DFT-HSE06 predicts that AgAu2F12 (P-1) has an optical dielectric constant of 3.05, a refractive index of 1.75, a birefringence magnitude of 0.110, a below-gap reflectance of 0.074 and an electronic polarizability αe of 19.7 Å³ per formula unit.
DFT-r2SCAN predicts that ZnPdF6 (R-3) has an optical dielectric constant of 3.56, a vibrational part of the static dielectric constant of 2.78, a refractive index of 1.89, a birefringence magnitude of 0.067, a below-gap reflectance of 0.094 and an electronic polarizability αe of 10.6 Å³ per formula unit.
DFT-r2SCAN predicts that thortveitite-type calcium pyroarsenate (remark: has imaginary modes) has an optical dielectric constant of 2.89, a refractive index of 1.70, a birefringence magnitude of 0.045, a below-gap reflectance of 0.067, an electronic polarizability αe of 14.6 Å³ per formula unit and an ωLO,max of 982 1/cm.
r2SCAN and r2SCAN+rVV10 gives InSbSe (Cm) an optical dielectric constant of 12.0, a vibrational part of the static dielectric constant of 5.91, a refractive index of 3.47, a birefringence magnitude of 0.508, a below-gap reflectance of 0.305 and an electronic polarizability αe of 16.6 Å³ per formula unit.
DFT-HSE06 predicts that Cu3VTe2Se2 (Cmm2) has an optical dielectric constant of 7.79, a refractive index of 2.79, a birefringence magnitude of 0.164, a below-gap reflectance of 0.223 and an electronic polarizability αe of 31.4 Å³ per formula unit.
DFT-PBEsol predicts that orthorhombic perovskite gadolinium orthogallate has an optical dielectric constant of 4.94, a vibrational part of the static dielectric constant of 16.8, a refractive index of 2.22, a birefringence magnitude of 0.032, a below-gap reflectance of 0.144 and an electronic polarizability αe of 7.56 Å³ per formula unit.
r2SCANh predicts that CuZn3InS5 (C2221) has an optical dielectric constant of 5.79, a lowest Γ-point optical vibrational wavenumber of 60 1/cm and an ω_max(Γ) with LO–TO splitting of 359 1/cm.
DFT-HSE06 gives Ba2SrO3 (Fddd) an optical dielectric constant of 3.60, a refractive index of 1.90, a birefringence magnitude of 0.002, a below-gap reflectance of 0.096 and an electronic polarizability αe of 13.2 Å³ per formula unit.
r2SCAN+U and HSE06 gives AgMnO2 (C2/m) an optical dielectric constant of 5.83, a vibrational part of the static dielectric constant of 4.03, a refractive index of 2.42, a birefringence magnitude of 0.357, a below-gap reflectance of 0.172 and an electronic polarizability αe of 7.43 Å³ per formula unit.
DFT-HSE06 gives barium metavanadate (C2/m) an optical dielectric constant of 3.34, a refractive index of 1.83, a birefringence magnitude of 0.124, a below-gap reflectance of 0.086 and an electronic polarizability αe of 15.8 Å³ per formula unit.
DFT-HSE06 gives neodymium(III) formate (R3m) an optical dielectric constant of 2.82, a refractive index of 1.68, a birefringence magnitude of 0.018, a below-gap reflectance of 0.064 and an electronic polarizability αe of 11.9 Å³ per formula unit.
r2SCANh predicts that Ba2SrTeO6 (R-3) has an optical dielectric constant of 3.51, a lowest Γ-point optical vibrational wavenumber of 39 1/cm and an ω_max(Γ) with LO–TO splitting of 745 1/cm.
DFT-PBEsol predicts that orthorhombic YFeO3 (Pnma) has an optical dielectric constant of 14.9.
DFT-r2SCAN gives SrLaScO4 (Cmc2_1) (remark: has imaginary modes) an optical dielectric constant of 4.21, a refractive index of 2.05, a birefringence magnitude of 0.039, a below-gap reflectance of 0.119, an electronic polarizability αe of 12.7 Å³ per formula unit and an ωLO,max of 739 1/cm.
DFT-HSE06 predicts that LaTeF (P-6m2) has an optical dielectric constant of 6.64, a refractive index of 2.58, a birefringence magnitude of 0.133, a below-gap reflectance of 0.194 and an electronic polarizability αe of 11.4 Å³ per formula unit.
r2SCANh predicts that KAgS (Cmcm) has an optical dielectric constant of 4.07, a lowest Γ-point optical vibrational wavenumber of 61 1/cm and an ω_max(Γ) with LO–TO splitting of 353 1/cm.